Computed values

compound, symmetry, system, theory, result
Rb2CuCr4O14·2H2O, P-1, -, r²SCAN+U, absolute value of eQV_zz/h at the copper nucleus 102 MHz; highest NQR transition frequency for Cu 52.2 MHz
CsCl-type EuCd, -, -, DFT (r2SCAN), maximum integrated spin magnetization within an atomic sphere 6.97 Bohr magnetons
Li(O2)4, R-3m, -, r²SCAN+rVV10, ΔE_f -0.36 eV atom⁻¹
intermetallic Ni2AgZn, Fm-3m, at p = 16 GPa, hybrid DFT (HSE06), minimum optical phonon frequency ω_min at the Γ point (imaginary modes negative) 199.7 1/cm
NiV(BO3)2, P-1, -, r²SCAN+U, elastic modulus c44 77.3 GPa; elastic modulus c55 82.3 GPa; elastic modulus c66 99.1 GPa; elastic modulus c14 -32.4 GPa; elastic modulus c15 3.2 GPa; elastic modulus c16 -20.1 GPa
Cr2AlC MAX phase, P63/mmc, -, DFT (PBEsol), atomic volume 10.8 Å3/atom
Ga4Sb3As, P-43m, hole-type charge carriers, HSE06 + SOC, maximum PF/τ at 600 K with a Seebeck coefficient of at least 100 μV/K in magnitude 14 ×10¹⁰ W/(m K² s); maximum PF/τ at 900 K with a Seebeck coefficient of at least 100 μV/K in magnitude 29 ×10¹⁰ W/(m K² s)
TiWNi2Si2, P21/m, at 10 GPa, DFT (r2SCAN), unit-cell parameter a 5.999 Å; unit-cell parameter b 3.574 Å; lattice constant c 6.838 Å; D_calc 9.181 g/cm^3; mean nearest-neighbour distance 2.336 Å; shortest W–X distance (X in the first shell) 2.531 Å